Calculated properties

formula	symmetry	functional	remark	result
rhombohedral Ga19Sb15P4	R3	DFT-r2SCAN	-	unit cell volume (hexagonal axes) 3052 Å³; number of formula units Z 3
rhombohedral CIN	R3m	rVV10	-	unit cell volume (hexagonal axes, 9 atoms) 223.4 Å³
Nb2CoAl3	Cmmm	DFT-PBEsol	-	unit cell volume 178.6 Å³; number of formula units Z 2
monoclinic Li6NH3	C2/c	DFT-PBE	-	unit cell volume 423.2 Å³; number of atoms in the cell 40
monoclinic Li6GdAg3	C2/m	DFT-r2SCAN	-	unit cell volume 754.0 Å³; number of atoms in the cell 40
tetragonal ZrTi2Ru3	P4/mmm	DFT-PBEsol	-	unit cell volume (Z = 1) 90.28 Å³
wurtzite InP	P63mc	DFT (LDA)	-	unit cell volume (4 atoms) 99.56 Å³; volume per atom 24.89 Å³
trigonal K2PtF6	P-3m1	SCAN	-	unit cell volume (9 atoms) 129.1 Å³; volume per atom 14.34 Å³
monoclinic C15H12Cl4N4S4	C2/c	r2SCAN+rVV10	-	unit cell volume 1984 Å³; number of formula units Z 4
orthorhombic RuOS	Cmmm	MACE-MPA-0 (machine-learned potential)	doubtful: it relaxed to a cell whose proportions differ from the given one's by over 8%	unit cell volume (Z = 4) 166.7 Å³
tetragonal Ba3MnO5	I4/mcm	r2SCAN+U	-	unit cell volume (Z = 4) 623.5 Å³
monoclinic Li27Cr4N16	Cm	DFT-r2SCAN	-	unit cell volume (Z = 2) 880.8 Å³
Na2KPO4	I-42m	DFT-r2SCAN	-	unit cell volume (Z = 2) 221.3 Å³
PbGeSn2S3Se	Pm	DFT-PBEsol	-	unit cell volume 194.2 Å³; number of formula units Z 1
tetragonal AgPbTeF	P4/nmm	BEEF-vdW	-	unit cell volume (Z = 2) 191.9 Å³; volume per atom 23.99 Å³
tetragonal Y4LiZn	P4/mmm	DFT-r2SCAN	-	unit cell volume 163.9 Å³; number of formula units Z 1
orthorhombic Ge2SSe	Pmc2_1	DFT (LDA)	-	unit cell volume 163.8 Å³; number of formula units Z 2; volume per atom 20.47 Å³
tetragonal CsPt5GaTe2	P4/mmm	r2SCAN+rVV10	-	unit cell volume (Z = 1) 197.3 Å³
rhombohedral SrCa7N4H4	R3m	PET-OMAD-S (machine-learned potential)	-	unit cell volume (hexagonal axes, 48 atoms) 764.9 Å³
cubic TaCoNiPt	F-43m	DFT-r2SCAN	-	unit cell volume (16 atoms) 210.7 Å³
triclinic C18H10Cl2O2Se2	P-1	HSE06+D3	-	unit cell volume 401.7 Å³; number of formula units Z 1
AgInSTe	I212121	DFT-PBEsol	-	unit cell volume (16 atoms) 448.6 Å³; volume per atom 28.04 Å³
orthorhombic Fr9Mn2O2F9	Cmcm	r2SCAN+U	-	unit cell volume (Z = 4) 2253 Å³; volume per atom 25.60 Å³
tetragonal ScNb2Si2	P4/mbm	SevenNet-l3i5 (machine-learned potential)	-	unit cell volume 169.3 Å³; number of formula units Z 2